{"formula": "AuSb₃Se₃", "sg": "P2₁/m", "xc": "r2SCAN+rVV10", "E_hull [meV atom⁻¹]": 62, "cohesion energy [eV atom⁻¹]": 3.06, "Fermi-level density of states [per eV per atom]": 0.31, "band-structure Sommerfeld coefficient γ_band [mJ/(mol K²)]": 5.18, "mass per unit volume [g/cc]": 7.27, "formation energy per atom including spin-orbit coupling [eV atom⁻¹]": -0.155}
{"formula": "La₅Sn₂Bi₂", "sg": "Cmce", "xc": "r2SCAN+rVV10", "E_hull [meV atom⁻¹]": 0.0, "cohesion energy [eV atom⁻¹]": 4.76, "Fermi-level density of states [per eV per atom]": 0.68, "band-structure Sommerfeld coefficient γ_band [mJ/(mol K²)]": 14.40, "mass per unit volume [g/cc]": 7.36, "formation energy per atom including spin-orbit coupling [eV atom⁻¹]": -1.072}
{"formula": "FeNiRhCu", "sg": "F4̄3m", "xc": "r2SCAN", "E_hull [meV atom⁻¹]": 61, "cohesion energy [eV atom⁻¹]": 4.74, "Fermi-level density of states [per eV per atom]": 0.33, "band-structure Sommerfeld coefficient γ_band [mJ/(mol K²)]": 3.16, "mass per unit volume [g/cc]": 9.61}
{"formula": "Ca₂PdPt₃Zn₄", "sg": "P4̄m2", "xc": "r2SCAN", "E_hull [meV atom⁻¹]": 35, "cohesion energy [eV atom⁻¹]": 3.86, "Fermi-level density of states [per eV per atom]": 0.32, "band-structure Sommerfeld coefficient γ_band [mJ/(mol K²)]": 7.6, "mass per unit volume [g/cc]": 9.33, "formation energy per atom including spin-orbit coupling [eV atom⁻¹]": -0.718}
{"formula": "Sc₄Co₂CuGa", "sg": "R3̄m", "xc": "r2SCAN", "E_hull [meV atom⁻¹]": 29, "cohesion energy [eV atom⁻¹]": 4.42, "Fermi-level density of states [per eV per atom]": 0.45, "band-structure Sommerfeld coefficient γ_band [mJ/(mol K²)]": 8.40, "mass per unit volume [g/cc]": 5.31}
{"formula": "Ba₄Au₂Bi₅", "sg": "P2/m", "xc": "r2SCAN+rVV10", "E_hull [meV atom⁻¹]": 66, "cohesion energy [eV atom⁻¹]": 3.53, "Fermi-level density of states [per eV per atom]": 0.34, "band-structure Sommerfeld coefficient γ_band [mJ/(mol K²)]": 8.8, "mass per unit volume [g/cc]": 8.50, "formation energy per atom including spin-orbit coupling [eV atom⁻¹]": -0.871}
{"formula": "K3CaPu2O6", "sg": "C2/m", "xc": "r2SCAN+U", "E_hull [meV atom⁻¹]": 0.0, "Fermi-level density of states [per eV per atom]": 0.31, "band-structure Sommerfeld coefficient γ_band [mJ/(mol K²)]": 8.8, "mass per unit volume [g/cc]": 6.13, "DOS(E_F) (with SOC) [per eV per atom]": 0.39}
{"formula": "La₄IrSe₃", "sg": "Cmmm", "xc": "r2SCAN+rVV10", "E_hull [meV atom⁻¹]": 21, "cohesion energy [eV atom⁻¹]": 5.96, "Fermi-level density of states [per eV per atom]": 0.77, "band-structure Sommerfeld coefficient γ_band [mJ/(mol K²)]": 14.64, "mass per unit volume [g/cc]": 7.23, "formation energy per atom including spin-orbit coupling [eV atom⁻¹]": -1.878}
{"formula": "Ba2PdPt4Ge3", "sg": "P-4m2", "xc": "r2SCAN", "E_hull [meV atom⁻¹]": 91, "cohesion energy [eV atom⁻¹]": 4.97, "Fermi-level density of states [per eV per atom]": 0.51, "band-structure Sommerfeld coefficient γ_band [mJ/(mol K²)]": 12.0, "mass per unit volume [g/cc]": 10.97, "formation energy per atom including spin-orbit coupling [eV atom⁻¹]": -0.691}
{"formula": "Y₃MgO", "sg": "Pm3̄m", "xc": "r2SCAN", "E_hull [meV atom⁻¹]": 28, "cohesion energy [eV atom⁻¹]": 4.69, "Fermi-level density of states [per eV per atom]": 0.45, "band-structure Sommerfeld coefficient γ_band [mJ/(mol K²)]": 5.30, "mass per unit volume [g/cc]": 4.51}
{"formula": "Hf₄SiN₂", "sg": "Cmcm", "xc": "r2SCAN", "E_hull [meV atom⁻¹]": 85, "cohesion energy [eV atom⁻¹]": 7.02, "Fermi-level density of states [per eV per atom]": 0.38, "band-structure Sommerfeld coefficient γ_band [mJ/(mol K²)]": 6.23, "mass per unit volume [g/cc]": 12.45, "formation energy per atom including spin-orbit coupling [eV atom⁻¹]": -1.355}
{"formula": "Ba₃SrPt₂", "sg": "C2/m", "xc": "r2SCAN+rVV10", "E_hull [meV atom⁻¹]": 14, "cohesion energy [eV atom⁻¹]": 4.13, "Fermi-level density of states [per eV per atom]": 0.42, "band-structure Sommerfeld coefficient γ_band [mJ/(mol K²)]": 5.88, "mass per unit volume [g/cc]": 5.76, "formation energy per atom including spin-orbit coupling [eV atom⁻¹]": -0.605}
{"formula": "Ca₂Zn₁₂Ga₅", "sg": "R3̄m", "xc": "r2SCAN", "E_hull [meV atom⁻¹]": 85, "cohesion energy [eV atom⁻¹]": 2.06, "Fermi-level density of states [per eV per atom]": 0.20, "band-structure Sommerfeld coefficient γ_band [mJ/(mol K²)]": 8.9, "mass per unit volume [g/cc]": 6.42}
{"formula": "Ba2Ca3Rh2", "sg": "C2/m", "xc": "r2SCAN", "E_hull [meV atom⁻¹]": 66, "cohesion energy [eV atom⁻¹]": 3.26, "Fermi-level density of states [per eV per atom]": 0.56, "band-structure Sommerfeld coefficient γ_band [mJ/(mol K²)]": 9.24, "mass per unit volume [g/cc]": 4.36}
{"formula": "MgZrNi₁₀", "sg": "Pmmm", "xc": "r2SCAN", "E_hull [meV atom⁻¹]": 67, "cohesion energy [eV atom⁻¹]": 4.62, "Fermi-level density of states [per eV per atom]": 0.74, "band-structure Sommerfeld coefficient γ_band [mJ/(mol K²)]": 20.9, "mass per unit volume [g/cc]": 7.80}
{"formula": "Ni₃Ir", "sg": "P6₃/mmc", "xc": "r2SCAN", "E_hull [meV atom⁻¹]": 54, "cohesion energy [eV atom⁻¹]": 5.23, "Fermi-level density of states [per eV per atom]": 1.33, "band-structure Sommerfeld coefficient γ_band [mJ/(mol K²)]": 12.52, "mass per unit volume [g/cc]": 13.13, "formation energy per atom including spin-orbit coupling [eV atom⁻¹]": 0.037}
{"formula": "TaMoB", "sg": "Cmcm", "xc": "r2SCAN", "E_hull [meV atom⁻¹]": 42, "cohesion energy [eV atom⁻¹]": 7.19, "Fermi-level density of states [per eV per atom]": 0.34, "band-structure Sommerfeld coefficient γ_band [mJ/(mol K²)]": 2.37, "mass per unit volume [g/cc]": 12.47, "formation energy per atom including spin-orbit coupling [eV atom⁻¹]": -0.602}
{"formula": "YbAgSi", "sg": "P6̄2m", "xc": "r2SCAN", "E_hull [meV atom⁻¹]": 19, "cohesion energy [eV atom⁻¹]": 3.67, "Fermi-level density of states [per eV per atom]": 1.74, "band-structure Sommerfeld coefficient γ_band [mJ/(mol K²)]": 12.33, "mass per unit volume [g/cc]": 8.65, "formation energy per atom including spin-orbit coupling [eV atom⁻¹]": -0.506}
{"formula": "Sc₄MgRu", "sg": "P4/mmm", "xc": "r2SCAN", "E_hull [meV atom⁻¹]": 47, "cohesion energy [eV atom⁻¹]": 4.26, "Fermi-level density of states [per eV per atom]": 0.64, "band-structure Sommerfeld coefficient γ_band [mJ/(mol K²)]": 9.00, "mass per unit volume [g/cc]": 3.89}
{"formula": "Ca₂NiAgN", "sg": "P4/mmm", "xc": "r2SCAN", "E_hull [meV atom⁻¹]": 35, "cohesion energy [eV atom⁻¹]": 3.84, "Fermi-level density of states [per eV per atom]": 0.38, "band-structure Sommerfeld coefficient γ_band [mJ/(mol K²)]": 4.45, "mass per unit volume [g/cc]": 4.77}
{"formula": "Ce₅NiPb₃", "sg": "P6₃/mcm", "xc": "r2SCAN", "E_hull [meV atom⁻¹]": 72, "cohesion energy [eV atom⁻¹]": 4.24, "Fermi-level density of states [per eV per atom]": 0.74, "band-structure Sommerfeld coefficient γ_band [mJ/(mol K²)]": 15.75, "mass per unit volume [g/cc]": 8.38, "formation energy per atom including spin-orbit coupling [eV atom⁻¹]": -0.603}
{"formula": "Y2MgZn2", "sg": "P4/mbm", "xc": "r2SCAN", "E_hull [meV atom⁻¹]": 5, "cohesion energy [eV atom⁻¹]": 2.92, "Fermi-level density of states [per eV per atom]": 0.65, "band-structure Sommerfeld coefficient γ_band [mJ/(mol K²)]": 7.65, "mass per unit volume [g/cc]": 4.75}
{"formula": "Sc₂SnP", "sg": "R3̄m", "xc": "r2SCAN", "E_hull [meV atom⁻¹]": 31, "cohesion energy [eV atom⁻¹]": 4.84, "Fermi-level density of states [per eV per atom]": 0.36, "band-structure Sommerfeld coefficient γ_band [mJ/(mol K²)]": 3.36, "mass per unit volume [g/cc]": 4.58, "formation energy per atom including spin-orbit coupling [eV atom⁻¹]": -1.164}
{"formula": "Fe₄NiPd₂Pt₂", "sg": "C2/m", "xc": "r2SCAN", "E_hull [meV atom⁻¹]": 65, "cohesion energy [eV atom⁻¹]": 4.94, "Fermi-level density of states [per eV per atom]": 0.60, "band-structure Sommerfeld coefficient γ_band [mJ/(mol K²)]": 12.78, "mass per unit volume [g/cc]": 12.11, "formation energy per atom including spin-orbit coupling [eV atom⁻¹]": -0.168}
{"formula": "NiIrSn₄", "sg": "P4/mmm", "xc": "r2SCAN", "E_hull [meV atom⁻¹]": 1, "cohesion energy [eV atom⁻¹]": 4.35, "Fermi-level density of states [per eV per atom]": 0.29, "band-structure Sommerfeld coefficient γ_band [mJ/(mol K²)]": 4.08, "mass per unit volume [g/cc]": 9.69, "formation energy per atom including spin-orbit coupling [eV atom⁻¹]": -0.208}
{"formula": "YMn4S8", "sg": "R-3m", "xc": "r2SCAN", "E_hull [meV atom⁻¹]": 66, "cohesion energy [eV atom⁻¹]": 4.23, "Fermi-level density of states [per eV per atom]": 0.46, "band-structure Sommerfeld coefficient γ_band [mJ/(mol K²)]": 14.0, "mass per unit volume [g/cc]": 3.44}
{"formula": "Fr₂CuO₂", "sg": "I4/mmm", "xc": "r2SCAN+rVV10", "E_hull [meV atom⁻¹]": 51, "Fermi-level density of states [per eV per atom]": 0.66, "band-structure Sommerfeld coefficient γ_band [mJ/(mol K²)]": 7.80, "mass per unit volume [g/cc]": 6.76, "formation energy per atom including spin-orbit coupling [eV atom⁻¹]": -1.106}
{"formula": "CaZrZn₁₇", "sg": "R3m", "xc": "r2SCAN", "E_hull [meV atom⁻¹]": 19, "cohesion energy [eV atom⁻¹]": 1.92, "Fermi-level density of states [per eV per atom]": 0.23, "band-structure Sommerfeld coefficient γ_band [mJ/(mol K²)]": 10.5, "mass per unit volume [g/cc]": 7.15}
{"formula": "Ti4Fe2O", "sg": "Fd-3m", "xc": "r2SCAN", "E_hull [meV atom⁻¹]": 25, "cohesion energy [eV atom⁻¹]": 5.37, "Fermi-level density of states [per eV per atom]": 0.39, "band-structure Sommerfeld coefficient γ_band [mJ/(mol K²)]": 6.44, "mass per unit volume [g/cc]": 5.85}
{"formula": "Ba₅PdAu₂O", "sg": "Cmc2₁", "xc": "r2SCAN", "E_hull [meV atom⁻¹]": 36, "cohesion energy [eV atom⁻¹]": 3.74, "Fermi-level density of states [per eV per atom]": 0.43, "band-structure Sommerfeld coefficient γ_band [mJ/(mol K²)]": 9.09, "mass per unit volume [g/cc]": 6.38, "formation energy per atom including spin-orbit coupling [eV atom⁻¹]": -1.075}
{"formula": "SrRhPdSn2", "sg": "I-4m2", "xc": "r2SCAN", "E_hull [meV atom⁻¹]": 48, "cohesion energy [eV atom⁻¹]": 4.24, "Fermi-level density of states [per eV per atom]": 0.59, "band-structure Sommerfeld coefficient γ_band [mJ/(mol K²)]": 7.00, "mass per unit volume [g/cc]": 7.59, "formation energy per atom including spin-orbit coupling [eV atom⁻¹]": -0.662}
{"formula": "BC8 elemental silicon (Si)", "xc": "r2SCAN", "E_hull [meV atom⁻¹]": 186, "cohesion energy [eV atom⁻¹]": 4.48, "Fermi-level density of states [per eV per atom]": 0.04, "band-structure Sommerfeld coefficient γ_band [mJ/(mol K²)]": 0.09, "mass per unit volume [g/cc]": 2.54, "lab value": "density 2.559 g/cm³ (Si-III (gamma), cubic, metastable, after pressure release); Si (Fd-3m): cohesive energy 455.6 kJ/mol (298 K), Sommerfeld coefficient 0.02102 mJ/(mol K²) (inhomogeneous doped ingot, impurity content unknown, before irradiation, low-temperature calorimetry)"}